[r2SCAN shifted to the HSE06 gap] RbRh3S5 (C2/m, monoclinic): calculated onset energy in excess of the band gap E_g = 0.41 eV, direct absorption edge (α = 10 μm⁻¹) = 1.78 eV, linear absorption coefficient (direct transitions, 589 nm) = 28 per μm, ideal PCE at 0.5 μm absorber thickness (direct transitions only) = 21.0 %
[r²SCAN] Sc3Ni8Ag (R3m, rhombohedral): V_zz(Ag) = 0.45 ×10²¹ V/m², quadrupole asymmetry parameter for silver = 0.00
[r2SCAN+rVV10] pyrite-type MgTe2 (Pa-3), (210) surface, ending in half a plane of Te over half a plane of Mg, half a plane of Te and Te: energy of occupied surface states above the valence band maximum = 0.10 eV, azimuthally averaged tensile surface stress = 0.6 N/m
[r²SCAN] LiCdF4 (P-1): hull distance = 93 meV per atom, cohesive energy per atom = 3.25 eV/atom, ρ = 4.56 g cm⁻³
[GGA-PBEsol] Fe2Ni5Pd5 (Pmma, orthorhombic), 2:2 superlattice: volume per atom = 12.4 Å^3/atom
[r²SCAN] LiThAlSi2 (I-4m2, tetragonal): N(E_F) = 0.32 per eV per atom
[PET-OMat-S (machine-learned potential)] In2Al2SbAs3 (P-4m2): lowest zone-center optical phonon frequency (negative if imaginary) = 37.82 cm^-1
[rev-vdW-DF2] GaGeS (R-3m): ΔE_f = -0.44 eV/atom
[r²SCAN] Ni3Rh4Ir (C2/m, monoclinic): magnetic polarization J = 0.55 T, spin polarization at the Fermi level = -27 %
[GGA-PBEsol] Ni8C (001) (C2/m, monoclinic): electron work function = 5.41 eV
[r2SCAN+U] Ba2YCoO5 (P2_1/c, monoclinic): stiffness coefficient c46 = 1.3 GPa
[r2SCAN + SOC] triclinic niobium trisulfide (remark: The undoped crystal's own electrons and holes change the coefficient by 10 μV/K or more up to 10¹⁹ per cm³ at 600 K and up to 10²⁰ at 900 K, and the second set's often at heavier doping and lower temperature too. Those values, of which some even have their sign reversed, hang on the gap, and on giving electrons and holes the same relaxation time. r2SCAN usually makes a gap too narrow. HSE06 gives these bands a gap of 1.09 eV): conductivity-to-relaxation-time ratio (undoped, most conductive direction, 300 K) = 0.0010 ×10¹⁸ per Ω m s, conductivity-to-relaxation-time ratio (undoped, most conductive direction, 600 K) = 0.26 ×10¹⁸ per Ω m s, conductivity-to-relaxation-time ratio (undoped, most conductive direction, 900 K) = 2.1 ×10¹⁸ per Ω m s, σ_2/τ (undoped, 300 K) = 0.00067 ×10¹⁸ per Ω m s, σ_2/τ (undoped, 600 K) = 0.15 ×10¹⁸ per Ω m s, σ_2/τ (undoped, 900 K) = 1.1 ×10¹⁸ per Ω m s
[r2SCAN+U+rVV10] KTi2Cl6 (C2/m, monoclinic): volume per atom = 26.9 Å^3/atom
[r²SCAN] RbNiVS3 (P2_1/m, monoclinic): calculated E_gap = 0.00 eV
[r²SCAN] Ba3Au3Zn2 (Cmcm, orthorhombic): imaginary dielectric function ε_2 (interband only) at 0.5 eV = 67, imaginary dielectric function ε_2 (interband only) at 0.75 eV = 46, imaginary dielectric function ε_2 (interband only) at 1 eV = 34, imaginary dielectric function ε_2 (interband only) at 1.25 eV = 22, imaginary dielectric function ε_2 (interband only) at 1.5 eV = 19, imaginary dielectric function ε_2 (interband only) at 2 eV = 12
[r2SCAN with HSE06 band edges] beta-germanium nitride, nitrogen vacancy, 6h position, fractional coordinates 0.33, 0.3, 0.25, at the chemical potentials of the compound's decomposition products: formation energy with the Fermi level at midgap = 2.21 eV
[r²SCAN] Fr2SnO3 (Cmcm, orthorhombic): 5s-projected electron count per Sn site in the occupied bands = 0.7, tin 5s band centre (filled states only, valence band top at zero) = -5.38 eV, 5p-projected electron count per Sn site in the occupied bands = 1.0, tin 5p band centre (filled states only, valence band top at zero) = -2.65 eV, 2p-projected electron count per O site in the occupied bands = 5.1, oxygen 2p band centre (filled states only, valence band top at zero) = -1.23 eV
[r²SCAN] LaMg2Sn (P4/mmm, tetragonal): imaginary dielectric function ε_2 (interband only) at 3 eV = 10, imaginary dielectric function ε_2 (interband only) at 5 eV = 8.2
[r²SCAN] MnFe4Si3 (Amm2, orthorhombic): ρ × λ (worst axis) = 25.4 ×10⁻¹⁶ Ω m², current spin polarisation P = 53 %
[r²SCAN] Rh4IrZn5 (P4/mmm, tetragonal), 193Ir Mössbauer spectroscopy: Ir Mössbauer shift δ (w.r.t. Ir metal) = -1.10 mm/s
[r2SCAN+rVV10] ZnGa2Te4(100) on top of Cu2CdGeSe4(001): work of separation = 0.32 J/m^2, shortest nearest-neighbor distance across the interface = 2.61 Å, dipole potential step across the interface = -0.63 eV
[r²SCAN] Ag2Cu2NpS4 (C2/m, monoclinic): volume per atom = 19.2 Å^3/atom
[r2SCAN+rVV10] CaY2HfSe6 (C2/m): volume per atom = 27.2 Å^3/atom
[Boltzmann equation in r2SCAN] Tl2MgNiAl10F36 (P-1, triclinic), temperature: 300: mode-averaged phonon linewidth normalized by frequency at 300 K with the r2SCAN meta-GGA = 2.3 %, wave-like tunneling fraction of the lattice thermal conductivity at 300 K from the Boltzmann transport equation with r2SCAN = 36.98 %